Task: estimate the r2SCAN meta-GGA result for orthorhombic Au1 Mg3 Sn1 (Pmma, No. 51).
Answer: colour CIELAB (L*) 89, colour CIELAB (a*) -2, colour CIELAB (b*) -2 and colour CIELAB (C*) 3

Task: estimate the r2SCAN meta-GGA result for tetragonal Ca3 H10 Rb4 (I4/mmm, No. 139).
Answer: rms displacement along one axis at 0 K (Rb) 0.057 Å, rms displacement along one axis at 0 K (Ca) 0.054 Å and rms displacement along one axis at 0 K (H) 0.174 Å

Task: estimate the r2SCAN+rVV10 result for trigonal Br6 Ir1 K1 Na1 (P312, No. 149).
Answer: volume 31.8 Å³ per atom

Task: estimate the r2SCAN meta-GGA result for Hf3RhO (Cmcm).
Answer: permittivity at 633 nm (ε1) 0.11 and permittivity at 633 nm (ε2) 17

Task: estimate the r2SCAN and r2SCAN+rVV10 result for tetragonal Ag2 Cu1 Ta1 Te4 (P-42m, No. 111) (remark: signs depend on the cell's orientation).
Answer: electrons' part of the Pockels coefficient (r63) -0.84 pm/V and electrons' part of the Pockels coefficient (r41) -0.76 pm/V

Q: What does r2SCAN meta-GGA give for monoclinic Au2 Nb1 Pd2 (C2/m, No. 12)?
A: The bulk modulus is 196 GPa.

Task: estimate the r2SCAN+rVV10 result for Tl3PbCl5 (P41).
Answer: calculated least direct gap with spin-orbit coupling 2.93 eV

Task: estimate the AM05+SOC result for cubic Hg3 Mn1 Se4 (P-43m, No. 215).
Answer: net magnetic moment 0.62 μB per atom

Task: estimate the HSE06 hybrid DFT result for NbRu3Al2 (Cmmm).
Answer: formation energy -0.87 eV per atom

Task: estimate the r2SCAN+SOC result for holes in rhombohedral Ag1 O6 Sb1 Sr3 (R-3c, No. 167) (remark: The holes are so heavy that they may hop rather than move in bands, which the calculation assumes).
Answer: Seebeck coefficient at 600 K (doping 1e+18 per cm³) 799 μV/K, Seebeck coefficient at 600 K (doping 1e+19 per cm³) 600 μV/K, Seebeck coefficient at 600 K (doping 1e+20 per cm³) 402 μV/K and Seebeck coefficient at 600 K (doping 1e+21 per cm³) 203 μV/K

Task: estimate the r2SCAN meta-GGA result for a (100)-oriented monoclinic Ba3 In2 P4 surface (C2/c, No. 15).
Answer: surface energy 0.50 J/m²

Q: What does r2SCAN+rVV10 give for C10H8CoN6O4S2 (P-1)?
A: The electrons per atom (filled shells, N 2p) is 2.8, the band centre from the valence band top (filled shells, N 2p) is -6.44 eV, the electrons per atom (filled shells, H 1s) is 0.6, the band centre from the valence band top (filled shells, H 1s) is -7.78 eV, the electrons per atom (filled shells, S 3p) is 4.3 and the band centre from the valence band top (filled shells, S 3p) is -2.43 eV.

Q: What does r2SCAN+U give for rhombohedral Cr2 Mn1 O6 Zn1 (R3, No. 146)?
A: The Curie temperature is 112 K, the mean field temperature is 151 K, the Curie Weiss temperature is 149 K, the magnon bandwidth is 46 meV, the spin wave stiffness is 48 meV Å² and the exchange stiffness is 1.8 pJ/m.

Task: estimate the r2SCAN meta-GGA result for BaPdZn2Ga (Imm2).
Answer: width of hyperbolic range 0.00 eV and mean interband ε2 from 800 to 2500 nm 34

Task: estimate the HSE06 hybrid DFT result for rhombohedral In3 O6 V1 (R-3, No. 148).
Answer: calculated least direct gap 1.88 eV

Task: estimate the r2SCAN meta-GGA result for orthorhombic Cu1 K1 Np1 S3 (Cmcm, No. 63) (evaluated at temperature T = 300 K).
Answer: median free path (heat carriers) 35 nm, median speed (heat carriers) 2.3 km/s and median lifetime (heat carriers) 15 ps

Q: What does HSE06 hybrid DFT give for a (100)-oriented triclinic Cl13 Mo6 Na1 surface (P-1, No. 2) (outermost layer Na, subsurface Cl, from the bulk band edges)?
A: The surface electron affinity is 3.47 eV.

Task: estimate the SevenNet-l3i5 (machine-learned potential) result for rhombohedral Co3 Ga1 Mg2 (R-3m, No. 166) (biaxial ε∥ = +1%, (0001) plane).
Answer: energy relative to the unstrained cell 1.484 meV/atom and mean in-plane stress, positive in tension 1.673 GPa

Task: estimate the r2SCAN+rVV10 result for Ca2HfO4 (Pbam).
Answer: bulk modulus 140 GPa

Task: estimate the HSE06+SOC result for holes in monoclinic Bi1 O4 Y1 (P2/c, No. 13).
Answer: Seebeck coefficient at 300 K (doping 1e+18 per cm³) 666 μV/K, Seebeck coefficient at 300 K (doping 1e+19 per cm³) 468 μV/K, Seebeck coefficient at 300 K (doping 1e+20 per cm³) 274 μV/K and Seebeck coefficient at 300 K (doping 1e+21 per cm³) 101 μV/K

Task: estimate the r2SCAN+D4 result for Bi2O2BrCl (P4mm).
Answer: bulk modulus 46 GPa

Q: What does DFT (PBEsol) give for a (11-20)-oriented trigonal Ni1 Pt1 surface (P3m1, No. 156) (t_film = 6.7 Å)?
A: The work function is 4.96 eV.

Task: estimate the r2SCAN meta-GGA result for triclinic Ni13 Rh2 (P-1, No. 2).
Answer: electrons per atom (filled shells, Ni 3d) 8.8, band centre from the Fermi level (filled shells, Ni 3d) -2.35 eV, electrons per atom (filled shells, Rh 4d) 8.4 and band centre from the Fermi level (filled shells, Rh 4d) -3.27 eV

Task: estimate the r2SCAN+U result for monoclinic Ca5 Fe1 O6 (C2/m, No. 12) (evaluated at temperature T = 600 K).
Answer: lattice thermal conductivity 3.2 W/(m K), isotopically pure lattice thermal conductivity 3.2 W/(m K), lattice thermal conductivity in 100 nm grains 2.5 W/(m K), lattice thermal diffusivity 1.1 mm²/s, isochoric heat capacity 3.01 MJ/(m³ K) and heat capacity weighted anharmonic linewidth percent of frequency 7.3

Q: What does DFT-LDA give for an ultrathin sheet of rhombohedral In3 Se4 (R-3m, No. 166) (1L nanosheet)?
A: The cleavage energy is 0.19 J/m².

Q: What does AM05 give for cubic Al1 Br6 Mg1 (Fm-3m, No. 225)?
A: The density of states within about 0.2 eV of the Fermi level is 0.740 states/eV per atom, the shear modulus (Hill average) is 11.74 GPa, the Young's modulus (Hill average) is 31.18 GPa, the elastic constant C11 is 69.53 GPa, the elastic constant C12 is 10.62 GPa and the elastic constant C44 is 5.62 GPa.

Task: estimate the r2SCAN meta-GGA result for a (100)-oriented cubic Ru1 Sn1 surface (P213, No. 198).
Answer: work function 4.50 eV

Task: estimate the DFT (PBEsol) result for tetragonal Co1 Pd2 Pt2 (I4/mmm, No. 139).
Answer: density of states within about 0.2 eV of the Fermi level 1.289 states/eV per atom, spin polarisation near the Fermi level -18.78 %, shear modulus (Hill average) 91.52 GPa, Young's modulus (Hill average) 243.3 GPa, elastic constant C11 414.0 GPa and elastic constant C12 126.2 GPa

Task: estimate the r2SCAN+U result for trigonal Co1 O6 Pu1 Zn1 (P-31c, No. 163).
Answer: formation energy -1.85 eV per atom

Q: What does r2SCAN+rVV10 give for β-Ba2TiO4 (001) with a hexagonal Li3P (0001) overlayer, fit 2?
A: The work of separation is 1.09 J/m², the shortest distance across is 1.89 Å and the interface dipole is 1.38 eV.

Task: estimate the r2SCAN meta-GGA result for orthorhombic Ag1 Pt1 Sc1 (Cmcm, No. 63).
Answer: permittivity at 633 nm (ε1) -2.0 and permittivity at 633 nm (ε2) 17

Task: estimate the r2SCAN meta-GGA result for trigonal Hf1 Ir2 Sc2 (P-3m1, No. 164).
Answer: states at the Fermi level 0.52 per eV per atom